Computed values

* KEu2I5 (P21/c), at 300 K: r2SCAN+rVV10 size of cubic forces relative to harmonic forces in per cent for classical thermal motion 24, % of heat-carrying phonon scattering from 4ph processes 13, percent of lattice heat conduction due to interband phonon tunneling 44
* AlGaBeSe$_{4}$ (I$\bar{4}$, tetragonal), T = 300 K: DFT (r2SCAN) size of cubic forces relative to harmonic forces in per cent for classical thermal motion 16, % of heat-carrying phonon scattering from 4ph processes 5, percent of lattice heat conduction due to interband phonon tunneling 0.00
* MgSeO$_{4}$ (Cmce, orthorhombic), T = 300 K: DFT (r2SCAN) size of cubic forces relative to harmonic forces in per cent for classical thermal motion 14, % of heat-carrying phonon scattering from 4ph processes 20, percent of lattice heat conduction due to interband phonon tunneling 28
* GaBiSr$_{2}$Se$_{5}$ (Cmc2$_{1}$, orthorhombic), T = 300 K: r2SCAN+rVV10 size of cubic forces relative to harmonic forces in per cent for classical thermal motion 21, % of heat-carrying phonon scattering from 4ph processes 8, percent of lattice heat conduction due to interband phonon tunneling 12
* Ca$_{2}$OTe (P4/nmm, tetragonal), T = 300 K: DFT (r2SCAN) size of cubic forces relative to harmonic forces in per cent for classical thermal motion 17, % of heat-carrying phonon scattering from 4ph processes 13, percent of lattice heat conduction due to interband phonon tunneling 4
* VOF (P2$_{1}$, monoclinic), T = 300 K: r2SCAN+U size of cubic forces relative to harmonic forces in per cent for classical thermal motion 16, % of heat-carrying phonon scattering from 4ph processes 4, percent of lattice heat conduction due to interband phonon tunneling 4
* Ta3W(PO4)6 (R3), at 300 K: r2SCAN+U size of cubic forces relative to harmonic forces in per cent for classical thermal motion 13
* CoMgGe$_{2}$O$_{6}$ (P$\bar{1}$, triclinic), T = 300 K: r2SCAN+U size of cubic forces relative to harmonic forces in per cent for classical thermal motion 15, % of heat-carrying phonon scattering from 4ph processes 4, percent of lattice heat conduction due to interband phonon tunneling 4
* MgCo2S4 (Fd-3m), at 300 K: DFT (r2SCAN) size of cubic forces relative to harmonic forces in per cent for classical thermal motion 14, % of heat-carrying phonon scattering from 4ph processes 4, percent of lattice heat conduction due to interband phonon tunneling 2
* Nb$_{2}$CoO$_{6}$ (Pbcn, orthorhombic), T = 300 K: r2SCAN+U size of cubic forces relative to harmonic forces in per cent for classical thermal motion 15, % of heat-carrying phonon scattering from 4ph processes 4, percent of lattice heat conduction due to interband phonon tunneling 12
* Ru$_{2}$MgSr$_{6}$O$_{12}$ (C2/m, monoclinic), T = 600 K: DFT (r2SCAN) size of cubic forces relative to harmonic forces in per cent for classical thermal motion 21, % of heat-carrying phonon scattering from 4ph processes 20
* AgFeC$_{2}$O$_{6}$ (R$\bar{3}$, rhombohedral), T = 600 K: r2SCAN+U size of cubic forces relative to harmonic forces in per cent for classical thermal motion 20, % of heat-carrying phonon scattering from 4ph processes 26, percent of lattice heat conduction due to interband phonon tunneling 24
* SnBe$_{2}$GeAs$_{4}$ (I$\bar{4}$, tetragonal), T = 300 K: DFT (r2SCAN) size of cubic forces relative to harmonic forces in per cent for classical thermal motion 15, % of heat-carrying phonon scattering from 4ph processes 6, percent of lattice heat conduction due to interband phonon tunneling 0.00
* Sr4Hf3SnO12 (P-1), at 600 K: DFT (r2SCAN) size of cubic forces relative to harmonic forces in per cent for classical thermal motion 20, % of heat-carrying phonon scattering from 4ph processes 16, percent of lattice heat conduction due to interband phonon tunneling 31
* NiFeO$_{5}$P (Pnma, orthorhombic), T = 600 K: r2SCAN+U size of cubic forces relative to harmonic forces in per cent for classical thermal motion 20, % of heat-carrying phonon scattering from 4ph processes 17, percent of lattice heat conduction due to interband phonon tunneling 28
* As2Te3O11 (P-1), at 300 K: r2SCAN+rVV10 size of cubic forces relative to harmonic forces in per cent for classical thermal motion 14, % of heat-carrying phonon scattering from 4ph processes 9, percent of lattice heat conduction due to interband phonon tunneling 12
* Ca2HfO4 (Pbam), at 600 K: DFT (r2SCAN) size of cubic forces relative to harmonic forces in per cent for classical thermal motion 22, % of heat-carrying phonon scattering from 4ph processes 10, percent of lattice heat conduction due to interband phonon tunneling 13
* CaMgGeO4 (Pnma), at 600 K: DFT (r2SCAN) size of cubic forces relative to harmonic forces in per cent for classical thermal motion 22, % of heat-carrying phonon scattering from 4ph processes 8, percent of lattice heat conduction due to interband phonon tunneling 16
* Ag2MgP2S6 (C2/c), at 300 K: r2SCAN+rVV10 size of cubic forces relative to harmonic forces in per cent for classical thermal motion 18, % of heat-carrying phonon scattering from 4ph processes 28, percent of lattice heat conduction due to interband phonon tunneling 12
* IrRuF$_{6}$ (R$\bar{3}$, rhombohedral), T = 300 K: DFT (r2SCAN) size of cubic forces relative to harmonic forces in per cent for classical thermal motion 17, % of heat-carrying phonon scattering from 4ph processes 10, percent of lattice heat conduction due to interband phonon tunneling 2
* AlGaTe$_{2}$ (P$\bar{6}$m2, hexagonal), T = 300 K: r2SCAN+rVV10 size of cubic forces relative to harmonic forces in per cent for classical thermal motion 18, % of heat-carrying phonon scattering from 4ph processes 13, percent of lattice heat conduction due to interband phonon tunneling 0.00
* TaIrZnO$_{6}$ (P4$_{2}$nm, tetragonal), T = 300 K: DFT (r2SCAN) size of cubic forces relative to harmonic forces in per cent for classical thermal motion 15, % of heat-carrying phonon scattering from 4ph processes 7, percent of lattice heat conduction due to interband phonon tunneling 8
* Ca$_{3}$Te$_{2}$Se (Immm, orthorhombic), T = 600 K: r2SCAN+rVV10 size of cubic forces relative to harmonic forces in per cent for classical thermal motion 27, % of heat-carrying phonon scattering from 4ph processes 16, percent of lattice heat conduction due to interband phonon tunneling 5
* Al$_{2}$Ag$_{2}$Se$_{3}$S (C2, monoclinic), T = 300 K: DFT (r2SCAN) size of cubic forces relative to harmonic forces in per cent for classical thermal motion 21, % of heat-carrying phonon scattering from 4ph processes 30, percent of lattice heat conduction due to interband phonon tunneling 20